La3InB in Pm-3m, (111) facet, outermost layer La3In, subsurface B; r²SCAN; electron work function: 2.9 eV
Ti2InC MAX phase, (10-11) facet, outermost layer Ti, subsurface C; r²SCAN; electron work function: 3.3 eV
CrAl7 in Cmmm, (101) facet; r²SCAN; electron work function: 4.1 eV
Pd3Al2 in I4/mmm, (112) facet; r²SCAN; electron work function: 4.6 eV
Ta4Rh5In in P4/mmm, (110) facet, 8.1-Å-thick slab; TM; electron work function: 4.5 eV
HfFe6Ga6 in Immm, (011) facet, outermost layer a half-occupied layer of Fe, subsurface 2 Ga; r²SCAN; electron work function: 4.2 eV
C15 HfZn2 in Fd-3m, (110) surface, ending in half a plane of Zn over HfZn; r²SCAN; electron work function: 4.3 eV
TiCu3 in Pmmn, (100) facet, 4.3-Å-thick slab; PBEsol; electron work function: 4.3 eV
FePd5 in Cmmm, (100) surface; r²SCAN; electron work function: 4.8 eV
Mg2YPd in Cmcm, (001) surface, 8.2 Å film; HSE06; electron work function: 3.2 eV
Cu3Au-type Pd3Sn, (110) facet, outermost layer a half-occupied layer of Pd, subsurface PdSn; r²SCAN; electron work function: 4.4 eV
Nb9PdAs7 in P-6, (10-10) facet, outermost layer As (out of NbAs), subsurface As; r²SCAN; electron work function: 4.6 eV
Ti3Ta2C4 in C2/m, (201) surface; r²SCAN; electron work function: 3.8 eV
ZrRhSn in P-62c, (10-10) facet, outermost layer Zr, subsurface Zr and 2 Rh; r²SCAN; electron work function: 3.9 eV
LaNiRuSi2 in I-4m2, (101) surface, ending in Si over Ni; r²SCAN; electron work function: 4.6 eV
Pd3S2 in R32, (10-11) surface; RPBE; electron work function: 4.7 eV
Sc2RuZn3 in R-3m, (10-11) facet, outermost layer RuZn2, subsurface Sc; r²SCAN; electron work function: 4.5 eV
CaAu5Zn in I-4m2, (101) surface, ending in half a plane of Ca over Zn; r²SCAN; electron work function: 3.4 eV
Pd7Se2 in P21/c, (10-4) facet; r²SCAN; electron work function: 5.0 eV
MnFe4SiB2 in I4/mcm, (101) surface, ending in B over Fe; r²SCAN; electron work function: 4.7 eV
Co4Ni3 in Immm, (001) facet, outermost layer a half-occupied layer of Ni, subsurface Co, Ni, Co and Co; r²SCAN; electron work function: 4.5 eV
V6Ga2C in I4/mmm, (101) surface, 4.4 Å film; HSE06; electron work function: 4.1 eV
Zr6C2O3N in C2/m, (001) facet, outermost layer 3 Zr, subsurface C2N; r²SCAN; electron work function: 4.4 eV
Ta2Ge in Pnma, (210) facet, outermost layer Ge, subsurface Ta; r²SCAN; electron work function: 4.5 eV